MACE-MPA-0 (machine-learned potential) predicts that CdSr2O3 in I4/mmm, No. 139 has a ΔEf of -2.28 eV/atom.
r2SCAN gives ErLuAg2O4 in P-3m1 a ΔEf of -2.51 eV/atom.
r2SCAN+U gives PuLaNa2O6 in P2_1/c, No. 14 a ΔEf of -2.62 eV/atom.
r2SCAN predicts that CoMnHf in Imma, No. 74 has a ΔEf of -0.29 eV/atom.
r2SCAN+rVV10 predicts that C12H8Cl2CuN4 in P21/c has a ΔEf of -0.01 eV/atom.
optB88-vdW predicts that Rh2MgIn in P4/mmm has a ΔEf of -0.50 eV/atom.
r2SCAN predicts that TaSrF6 in R-3m, No. 166 has a ΔEf of -3.62 eV/atom.
r2SCAN predicts that MnFeRh2 in P4/mmm has a ΔEf of -0.36 eV/atom.
r2SCAN gives Rh2MgY in Fm-3m, No. 225 a ΔEf of -0.70 eV/atom.
SCAN predicts that AlAgMg4 in I422, No. 97 has a ΔEf of -0.12 eV/atom.
r2SCAN+U predicts that monoclinic LiV2P3O12 has a ΔEf of -2.51 eV/atom.
r2SCAN predicts that Ti4CuGa5 in P4/m has a ΔEf of -0.45 eV/atom.
PBEsol+D3 predicts that RbKAgAs in P21/m has a ΔEf of -0.33 eV/atom.
r2SCAN gives AlMn2Li in F-43m, No. 216 a ΔEf of -0.17 eV/atom.
HSE06 gives TiNi6Si4 in P-6m2, No. 187 a ΔEf of -0.63 eV/atom.
PET-OMat-S (machine-learned potential) gives AuNaS2 in Cmcm, No. 63 a ΔEf of -0.48 eV/atom.